First-principles data

[r²SCAN] SrNi6Ge4 (#187): total spin moment per formula unit = 0.00 μB
[r²SCAN] Ca11Zn(O2)6F12 (#1): total spin moment per formula unit = 0.00 μB
[r2SCAN+D4] C5H9N3S2 (#1): total spin moment per formula unit = 0.00 μB
[r²SCAN] TiAlO3 (#161) (remark: another spin order may be lower): total spin moment per formula unit = 1.0 μB
[revPBE] WFe (Cmmm): total spin moment per formula unit = 0.00 μB
[r²SCAN] TaNb4C5 (#87): total spin moment per formula unit = 0.00 μB
[PBEsol] TiP2 (#12): total spin moment per formula unit = 0.00 μB
[PBE] BeZr2Co5C2 (#127): total spin moment per formula unit = 0.00 μB
[r2SCAN+U] MnCrTcO6 (#102): total spin moment per formula unit = 0.00 μB
[r²SCAN] Pb3HfTiMnO9 (#156) (remark: another spin order may be lower): total spin moment per formula unit = 3.0 μB
[PBEsol] Sc3Zr3FeSb2 (#189): total spin moment per formula unit = 0.00 μB
[r2SCAN+rVV10] BaTe6 (#123): total spin moment per formula unit = 0.00 μB
[HSEsol] AmOCl (#129): total spin moment per formula unit = 6.0 μB
[r2SCAN+D4] Tm2CdO2Cl4 (#115) (remark: 4f moments left out): total spin moment per formula unit = 0.00 μB
[PBE] La2BiFeO6 (#187) (remark: another spin order may be lower): total spin moment per formula unit = 4.18 μB
[PBEsol] Fe3B (#63): total spin moment per formula unit = 5.34 μB
[r2SCAN+rVV10] In3NbS6 (Cm): total spin moment per formula unit = 0.00 μB
[r²SCAN] K2PdSi5S12 (#125): total spin moment per formula unit = 0.00 μB
[r²SCAN] Mg3Co3In4 (#229) (remark: the magnetic order is undecided): total spin moment per formula unit = 0.00 μB
[r2SCAN+rVV10] MnAg2SnTe4 (#121) (remark: other calculations of this phase find no net moment): total spin moment per formula unit = 4.99 μB
[LDA] rhombohedral BiFeO3: total spin moment per formula unit = 0.00 μB
[r2SCAN+rVV10] GdNi2Si2 (#139) (remark: other calculations of this phase find no net moment): total spin moment per formula unit = 7.30 μB
[PBEsol] Ta5GaSn2 (#140): total spin moment per formula unit = 0.00 μB
[HSE06+D3] SnS (Pnma): total spin moment per formula unit = 0.00 μB
[r2SCAN+rVV10] Mg3GeTe (#160): total spin moment per formula unit = 0.00 μB
[r2SCAN+U] CuMnCrO4 (#74): total spin moment per formula unit = 6.00 μB
[r2SCAN+rVV10] Cs3CdCl5 (#140): total spin moment per formula unit = 0.00 μB
[r²SCAN] Cs2Zr7Ta2C6Bi4 (#148) (remark: the magnetic order is undecided): total spin moment per formula unit = 0.91 μB
[WC] Mn3Co4Pb (#123) (remark: another spin order may be lower): total spin moment per formula unit = 13.22 μB
[PBEsol] CoNi2Cu2 (#164): total spin moment per formula unit = 2.65 μB
[r²SCAN] Na5Ba2MnSi2 (#38): total spin moment per formula unit = 0.00 μB
[r²SCAN] YScAl (Cmcm): total spin moment per formula unit = 0.00 μB